Calculated properties

r²SCAN predicts that Sr3Pd4Ge4 (strontium palladium germanide) (I-43m) has a small-sphere absorption in water over the 400–700 nm range of 26 μm²/μm³ and a small-sphere absorption in water over the 700–1350 nm range of 7.1 μm²/μm³.

r²SCAN predicts that La2Rh3Sb2 (lanthanum rhodium antimonide) (I2_13) has a small-sphere absorption in water over the 400–700 nm range of 16 μm²/μm³ and a small-sphere absorption in water over the 700–1350 nm range of 6.1 μm²/μm³.

r²SCAN predicts that CIr2Si2Y2 (C2/m) has a small-sphere absorption in water over the 400–700 nm range of 13 μm²/μm³ and a small-sphere absorption in water over the 700–1350 nm range of 6.4 μm²/μm³.

r²SCAN predicts that CoCuGa2 (P4/mmm) has a small-sphere absorption in water over the 400–700 nm range of 16 μm²/μm³ and a small-sphere absorption in water over the 700–1350 nm range of 5.9 μm²/μm³.